Formula & Symmetry & Case & Theory & Result \\
\hline
jadeite (NaAlSi$_2$O$_6$) & No. 15 & - & r2SCAN & electron Frohlich coupling 1.91; electron polaron binding 174 meV; electron polaron mass 0.64 m_e; hole Frohlich coupling 6.26; mean longitudinal polar phonon 88 meV \\
PrMg$_{12}$ & No. 139 & - & r2SCAN & electrons outside the atoms per formula unit 8.43 \\
Ge$_3$S$_2$Te$_4$ & No. 156 & - & r2SCAN & density of states within about 0.2 eV of the Fermi level 0.617 states/eV per atom \\
Ti2NbV2Fe & C2/m & -4.5% biaxial strain in the (100) plane, other dimensions held & r2SCAN & theoretical band gap 0.00 eV \\
YCuP2 & P4/nmm & - & r2SCAN & reflectance (450 nm) 36 %; reflectance (550 nm) 42 %; reflectance (633 nm) 44 %; reflectance (650 nm) 45 % \\
Ti$_2$IrZn & No. 123 & - & r2SCAN & states at Fermi level with spin-orbit coupling 0.75 per eV per atom; cohesive energy with spin-orbit coupling 4.87 eV/atom \\
ScHfTi5Nb & Amm2 & - & r2SCAN & volume 18.8 Å³ per atom \\
MgAl$_2$P$_2$ & No. 194 & - & HSE06 & energy of formation -0.55 eV per atom \\
LaCuGa$_2$Si & No. 44 & - & r2SCAN & permittivity at 633 nm (ε1) 2.4; permittivity at 633 nm (ε2) 24 \\
HfTa3Rh4 & Cm & +1.6% biaxial strain in the (001) plane & PBEsol & lowest optical phonon at the zone centre (negative if imaginary) 67.19 cm⁻¹ \\
La$_3$FeC$_4$ & No. 12 & - & r2SCAN & plasma frequency 2.32 eV; rms Fermi velocity 3.34 ×10⁵ m/s; resistivity times mean free path 33.5 ×10⁻¹⁶ Ω m²; lowest plasma frequency 1.99 eV; highest plasma frequency 2.71 eV; resistivity times mean free path along best axis 26.2 ×10⁻¹⁶ Ω m² \\
Pd$_5$Au & No. 12 & - & r2SCAN & plasma frequency 5.69 eV; rms Fermi velocity 3.94 ×10⁵ m/s; resistivity times mean free path 8.15 ×10⁻¹⁶ Ω m²; lowest plasma frequency 5.47 eV; highest plasma frequency 5.80 eV; resistivity times mean free path along best axis 7.58 ×10⁻¹⁶ Ω m² \\